Computed values

1. MgVMnH6 (space group P4/nmm): r²SCAN total spin moment 2.00 μB/formula unit
2. monoclinic TaNb5C6 (space group C2/m): r²SCAN total spin moment 0.00 μB/formula unit
3. ScCo3Si2 (space group P6/mmm): r²SCAN total spin moment 0.00 μB/formula unit
4. monoclinic Cs2Bi(CO3)2 (space group C2/m): r²SCAN total spin moment 0.00 μB/formula unit
5. orthorhombic IrRhPt2O8 (space group Immm): PW91 total spin moment 0.26 μB/formula unit
6. orthorhombic YbIn2Se4 (space group Cccm): r²SCAN+rVV10 total spin moment 0.00 μB/formula unit
7. InGa3O3N2 (space group P63/mmc): HSE total spin moment 0.00 μB/formula unit
8. monoclinic BaCuAuF6 (space group C2): WC total spin moment 0.00 μB/formula unit